1. Y3Mg3Pt2Cu (P-62m): r2SCAN energy above the convex hull 0.0 meV atom⁻¹, E_coh per atom 4.39 eV per atom, density of states at the Fermi energy 0.75 per eV per atom, bare Sommerfeld coefficient 16.02 mJ/(mol K²), calculated density 6.91 g cm⁻³, ΔHf (incl. SOC) -0.738 eV per atom
2. monoclinic vanadium monoboride (VB) (No. 11): PBEsol+DMFT electronic heat capacity coefficient 1.774 mJ/(mol K²)
3. orthorhombic ZrCu5Zn7 (No. 44): r2SCAN energy above the convex hull 9 meV atom⁻¹, E_coh per atom 2.90 eV per atom, density of states at the Fermi energy 0.46 per eV per atom, bare Sommerfeld coefficient 14.2 mJ/(mol K²), calculated density 8.16 g cm⁻³
4. tetragonal PtCo2Ni9 (No. 123), P = 4 GPa: PBEsol+DMFT electronic heat capacity coefficient 258.2 mJ/(mol K²)
5. tetragonal MgNi2O4 (No. 88): r²SCAN+U heat capacity at constant volume (50 K) 7.7 J/(mol K), heat capacity at constant volume (100 K) 35.7 J/(mol K), heat capacity at constant volume (200 K) 93.1 J/(mol K), heat capacity at constant volume (298 K) 126.0 J/(mol K), heat capacity at constant volume (600 K) 159.6 J/(mol K), heat capacity at constant volume (1000 K) 168.7 J/(mol K)
6. La6FeNi2 (P21/c): r2SCAN energy above the convex hull 138 meV atom⁻¹, E_coh per atom 4.18 eV per atom, density of states at the Fermi energy 1.02 per eV per atom, bare Sommerfeld coefficient 21.69 mJ/(mol K²), calculated density 6.45 g cm⁻³
7. Ba2Eu2BiSbO (I4mm): r²SCAN+rVV10 energy above the convex hull 0.0 meV atom⁻¹, E_coh per atom 4.33 eV per atom, density of states at the Fermi energy 0.08 per eV per atom, bare Sommerfeld coefficient 1.33 mJ/(mol K²), calculated density 6.85 g cm⁻³, ΔHf (incl. SOC) -1.837 eV per atom
8. orthorhombic Er2SiO4S (No. 64): r2SCAN heat capacity at constant volume (50 K) 27.2 J/(mol K), heat capacity at constant volume (100 K) 70.4 J/(mol K), heat capacity at constant volume (200 K) 122.4 J/(mol K), heat capacity at constant volume (298 K) 148.8 J/(mol K), heat capacity at constant volume (600 K) 181.6 J/(mol K), heat capacity at constant volume (1000 K) 192.0 J/(mol K)
9. tetragonal La2ScIr3Ge4 (No. 115): r2SCAN energy above the convex hull 86 meV atom⁻¹, E_coh per atom 5.75 eV per atom, density of states at the Fermi energy 0.57 per eV per atom, bare Sommerfeld coefficient 13.4 mJ/(mol K²), calculated density 10 g cm⁻³, ΔHf (incl. SOC) -0.865 eV per atom
10. amorphous silicon calcium oxide (Si0.79Ca0.21O1.79): r²SCAN+rVV10 (remark: a learned potential made the glass) vibrational entropy (300 K) 1.85 k_B per atom, zero-point vibrational energy (ZPVE) 97.1 meV atom⁻¹
11. Ti3NbIn2 (P-3m1): r2SCAN energy above the convex hull 0.0 meV atom⁻¹, E_coh per atom 4.44 eV per atom, density of states at the Fermi energy 0.70 per eV per atom, bare Sommerfeld coefficient 9.90 mJ/(mol K²), calculated density 7.04 g cm⁻³
12. monoclinic Mn2Se3S (No. 6): r²SCAN+rVV10 energy above the convex hull 4 meV atom⁻¹, E_coh per atom 3.73 eV per atom, density of states at the Fermi energy 0.23 per eV per atom, bare Sommerfeld coefficient 3.30 mJ/(mol K²), calculated density 5.19 g cm⁻³
13. monoclinic As2O2Cl6 (No. 14): r²SCAN+rVV10 heat capacity at constant volume (50 K) 74 J/(mol K), heat capacity at constant volume (100 K) 126 J/(mol K), heat capacity at constant volume (200 K) 184 J/(mol K), heat capacity at constant volume (298 K) 211 J/(mol K), heat capacity at constant volume (600 K) 238 J/(mol K), heat capacity at constant volume (1000 K) 245 J/(mol K)
14. monoclinic Ba3Ga2Al4 (No. 12): r2SCAN energy above the convex hull 44 meV atom⁻¹, E_coh per atom 3.27 eV per atom, density of states at the Fermi energy 0.52 per eV per atom, bare Sommerfeld coefficient 11.07 mJ/(mol K²), calculated density 4.19 g cm⁻³
15. amorphous Fe-B-Co (14 at.% B and 7 at.% Co, balance Fe): r2SCAN (remark: a learned potential made the glass; some cells are partly ordered) vibrational entropy (300 K) 3.19 k_B per atom, zero-point vibrational energy (ZPVE) 45.0 meV atom⁻¹
16. monoclinic Co3CuSe4S4 (No. 12): PBEsol+DMFT electronic heat capacity coefficient 10.39 mJ/(mol K²)
17. monoclinic Sc2Nb2O7 (No. 12): PBEsol+DMFT electronic heat capacity coefficient 18.50 mJ/(mol K²)
18. CaMg2As2 (P-3m1): r2SCAN heat capacity at constant volume (50 K) 27.5 J/(mol K), heat capacity at constant volume (100 K) 71.5 J/(mol K), heat capacity at constant volume (200 K) 105.5 J/(mol K), heat capacity at constant volume (298 K) 115.5 J/(mol K), heat capacity at constant volume (600 K) 122.5 J/(mol K), heat capacity at constant volume (1000 K) 124.0 J/(mol K)
19. Ca3AlO (Pm-3m): r2SCAN lowest q = 0 optical phonon frequency ν_opt (minus sign if imaginary) 148.3 cm⁻¹, mean coefficient of linear thermal expansion at room temperature 14.61 ppm/°C, Grüneisen parameter at room temperature 1.396, heat capacity at room temperature under constant pressure 118.80 J/(mol K), 298.15 K entropy 146.10 J/(mol K)
20. WMo, thin (111)-oriented layer, t ≈ 7 Å, outermost W atoms replaced with Ta: PBEsol+DMFT electronic heat capacity coefficient 4.120 mJ/(mol K²)
21. rhombohedral Sr3HoRhO6 (No. 167): r2SCAN heat capacity at constant volume (50 K) 41 J/(mol K), heat capacity at constant volume (100 K) 109 J/(mol K), heat capacity at constant volume (200 K) 190 J/(mol K), heat capacity at constant volume (298 K) 228 J/(mol K), heat capacity at constant volume (600 K) 261 J/(mol K), heat capacity at constant volume (1000 K) 270 J/(mol K)
22. rhombohedral Sr2MgIr (No. 160): r²SCAN+rVV10 energy above the convex hull 73 meV atom⁻¹, E_coh per atom 3.49 eV per atom, density of states at the Fermi energy 0.65 per eV per atom, bare Sommerfeld coefficient 6.16 mJ/(mol K²), calculated density 4.75 g cm⁻³, ΔHf (incl. SOC) -0.136 eV per atom
23. orthorhombic NiBiTe (No. 31), (1 0 0) facet, 11.9 Å slab: PBEsol+DMFT electronic heat capacity coefficient 6.096 mJ/(mol K²)
24. orthorhombic Ni3AuN (No. 47): r2SCAN energy above the convex hull 94 meV atom⁻¹, E_coh per atom 4.38 eV per atom, density of states at the Fermi energy 0.58 per eV per atom, bare Sommerfeld coefficient 6.85 mJ/(mol K²), calculated density 11.49 g cm⁻³, ΔHf (incl. SOC) 0.043 eV per atom
25. Co2Cu5 (Immm): PBEsol+DMFT electronic heat capacity coefficient 76.23 mJ/(mol K²)
26. orthorhombic Sr4N2S (No. 63): r2SCAN heat capacity at constant volume (50 K) 50.4 J/(mol K), heat capacity at constant volume (100 K) 105.0 J/(mol K), heat capacity at constant volume (200 K) 147.7 J/(mol K), heat capacity at constant volume (298 K) 161.0 J/(mol K), heat capacity at constant volume (600 K) 170.8 J/(mol K), heat capacity at constant volume (1000 K) 173.6 J/(mol K)
27. trigonal Zr3Mn8Al (No. 156): r2SCAN energy above the convex hull 38 meV atom⁻¹, E_coh per atom 4.03 eV per atom, density of states at the Fermi energy 0.66 per eV per atom, bare Sommerfeld coefficient 18.6 mJ/(mol K²), calculated density 6.47 g cm⁻³
28. orthorhombic CaRhIn (No. 62): r2SCAN heat capacity at constant volume (50 K) 29.4 J/(mol K), heat capacity at constant volume (100 K) 55.8 J/(mol K), heat capacity at constant volume (200 K) 69.3 J/(mol K), heat capacity at constant volume (298 K) 72.3 J/(mol K), heat capacity at constant volume (600 K) 74.1 J/(mol K), heat capacity at constant volume (1000 K) 74.7 J/(mol K)
29. hexagonal Ba2Mg2CuP3 (No. 194): r2SCAN S_vib(50 K) 27.2 J/(mol K), S_vib(100 K) 86.4 J/(mol K), S_vib(200 K) 187.2 J/(mol K), S_vib(298 K) 258.4 J/(mol K), S_vib(600 K) 392.0 J/(mol K), S_vib(1000 K) 492.8 J/(mol K)
30. monoclinic RbAg(NO3)2 (No. 14): r2SCAN S_vib(50 K) 47 J/(mol K), S_vib(100 K) 113 J/(mol K), S_vib(200 K) 205 J/(mol K), S_vib(298 K) 268 J/(mol K), S_vib(600 K) 401 J/(mol K), S_vib(1000 K) 515 J/(mol K)
31. monoclinic SrCa4Ag2 (No. 11): r2SCAN energy above the convex hull 41 meV atom⁻¹, E_coh per atom 2.42 eV per atom, density of states at the Fermi energy 0.83 per eV per atom, bare Sommerfeld coefficient 13.65 mJ/(mol K²), calculated density 3.19 g cm⁻³
32. monoclinic SrFeP2O7 (No. 14): r²SCAN+U heat capacity at constant volume (50 K) 32 J/(mol K), heat capacity at constant volume (100 K) 82 J/(mol K), heat capacity at constant volume (200 K) 145 J/(mol K), heat capacity at constant volume (298 K) 183 J/(mol K), heat capacity at constant volume (600 K) 238 J/(mol K), heat capacity at constant volume (1000 K) 260 J/(mol K)